Simulation summary

crystal, symmetry, theory, result
W8SrO24, I-42m, r2SCAN+U, theoretical density 7.19 g/cm^3
In2Y2Ge2N, I4/mmm, r²SCAN, theoretical density 6.264 g/cm^3; average nearest-neighbor distance ⟨dNN⟩ 2.489 Å; lattice parameter a 4.516 Å; lattice constant c 14.73 Å; average distance from the In site to its 2 nearest neighbors 2.258 Å
Mn3Ca2O8, C2/m, r²SCAN, theoretical density 4.16 g/cm^3; decomposition energy (negative if stable) -43 meV atom⁻¹; crystal binding energy relative to isolated atoms 5.34 eV atom⁻¹
GaMgCu2S4, I-42m, r²SCAN, theoretical density 3.75 g/cm^3